First-principles data

Within r2SCAN meta-GGA, Al2CrMnRh4 (P4/mmm) is found to have a longitudinal sound speed in the polycrystalline material of 6.246 km/s, a transverse acoustic velocity v_T in polycrystalline form of 3.444 km/s and a Θ_D (elastic) of 479.8 K.
Within HSE06 hybrid DFT, Mg2ZnO3 (P-3m1) is found to have a computed band gap E_g of 4.97 eV.
In5Pt2Zr4 (P2/m) was studied in r2SCAN meta-GGA, where its g(E_F) equals 0.47 per eV per atom.
Within r2SCAN meta-GGA, Fe6NiPt (Cmmm) is found to have an iron 3d occupation number per atom of 6.7, a centre of gravity of the occupied Fe 3d states with respect to the Fermi energy of -2.95 eV, a nickel 3d occupation number per atom of 8.8, a centre of gravity of the occupied Ni 3d states with respect to the Fermi energy of -2.84 eV, a platinum 5d occupation number per atom of 9.0 and a centre of gravity of the occupied Pt 5d states with respect to the Fermi energy of -4.58 eV.
O2Ti (Pnma) was studied in r2SCAN meta-GGA, where its titanium 3d occupation number per atom equals 1.9, its VBM-referenced center of mass of the occupied Ti 3d partial DOS equals -3.49 eV, its oxygen 2p occupation number per atom equals 4.9 and its VBM-referenced center of mass of the occupied O 2p partial DOS equals -2.63 eV.
Within DFT (PBEsol), Cs5AuO2Te (P4/mmm) is found to have a stiffness matrix element C33 of 46.56 GPa, a stiffness matrix element C44 of 5.41 GPa, a median optical transition energy of 5.444 eV, a Poisson's ratio (Hill) of 0.322, a longitudinal sound speed in the polycrystalline material of 2.512 km/s and a transverse acoustic velocity v_T in polycrystalline form of 1.288 km/s.
Within r2SCAN meta-GGA, B2Ir3U (P6/mmm) is found to have a real part of the dielectric function at 633 nm of 4.5 and an ε″(633 nm) of 24.
Within r2SCAN+rVV10, ScTe4Zr (P2/m) is found to have a single-crystal elastic constant C44 of 23.2 GPa, a single-crystal elastic constant C55 of 10.1 GPa, a single-crystal elastic constant C66 of 9.9 GPa, a single-crystal elastic constant C15 of 0.2 GPa, a single-crystal elastic constant C25 of -3.7 GPa and a single-crystal elastic constant C35 of 3.8 GPa.
Within HISS, Cu2LiP2Y (P-3m1) is found to have a computed band gap E_g of 0.00 eV.
In7Ir3 (Im-3m) was studied in r2SCAN meta-GGA, where its Ir 5d projected DOS at the Fermi level (states/eV per Ir atom) equals 0.45, its In 5s projected DOS at the Fermi level (states/eV per In atom) equals 0.068 and its In 5p projected DOS at the Fermi level (states/eV per In atom) equals 0.29.
Within r2SCAN meta-GGA, CaI2 (P-3m1) is found to have a r2SCAN-calculated ε_inf of 3.58.
Ag2HfS6Ti2 (P-31m) was studied in HSE06 hybrid DFT, where its computed band gap E_g equals 0.73 eV.